Computed values

r2SCAN+rVV10 run on Ca2CdUS6 (R3) finished: NN U–S separation = 2.54 Å, NN Cd–S separation = 2.62 Å, NN Ca–S separation = 2.78 Å
DFT (r2SCAN) run on Sc2MnGa5 (I4/mmm) finished: NN Ga–Ga separation = 2.87 Å, NN Mn–Ga separation = 2.87 Å, NN Sc–Ga separation = 2.87 Å
r2SCAN+rVV10 run on RbAg2TcCl8 (P-1) finished: NN Tc–Cl separation = 2.35 Å, NN Ag–Cl separation = 2.50 Å, NN Rb–Cl separation = 3.21 Å
DFT (r2SCAN) run on InIr3Te5 (P2/m) finished: NN Ir–Te separation = 2.58 Å, NN In–Ir separation = 2.74 Å
DFT (r2SCAN) run on MgZrPt2Bi2 (I-42d) finished: NN Zr–Pt separation = 2.75 Å, NN Pt–Bi separation = 2.81 Å, NN Mg–Pt separation = 2.87 Å
DFT (r2SCAN) run on Y2Ni2Si (Immm) finished: NN Ni–Si separation = 2.39 Å, NN Y–Ni separation = 2.91 Å
DFT (r2SCAN) run on LaIn8 (I4/mmm) finished: NN In–In separation = 3.14 Å, NN La–In separation = 3.43 Å
DFT (r2SCAN) run on Ba6ZnIn3 (P21/m) finished: NN In–In separation = 3.36 Å, NN Ba–Zn separation = 3.39 Å, NN Ba–In separation = 3.46 Å